## Mn3Pt (P-4m2), +1.6% uniaxial strain along [100]
PBEsol results
density of states within about 0.4 eV of the Fermi level: 1.079 states/eV per atom
largest spin moment on one atom: 2.653 μB
energy relative to the unstrained cell: 1.681 meV/atom
uniaxial stress, positive in tension: 2.728 GPa
measured: unstrained Mn3Pt (phase not stated): ordered moment = 3 μB (for Mn, 77 K, atomically ordered)

## ZnIn2Ga2 (R-3m, #166)
r²SCAN results
interband ε2 (0.5 eV): 147
interband ε2 (0.75 eV): 103
interband ε2 (1 eV): 66
interband ε2 (1.25 eV): 56
interband ε2 (1.5 eV): 37
interband ε2 (2 eV): 16